According to DFT-r2SCAN, Tb₂HfAl₉ intermetallic (space group No. 123) has a volume of the unit cell (12 atoms) of 219.1 Å³.
At the DFT-HSE06 level, MgInAlTe4 (space group I-4) shows a volume of the unit cell of 477.7 Å³ and a number of atoms in the cell of 14.
According to WC, InCuAl₂O₄ (indium copper aluminum oxide) (space group No. 187) has a volume of the unit cell of 87.49 Å³, a number of atoms in the cell of 8 and a volume per atom of 10.94 Å³.
According to DFT (LDA), wurtzite GaAs (space group No. 186) has a volume of the unit cell of 90.00 Å³ and a number of formula units Z of 2.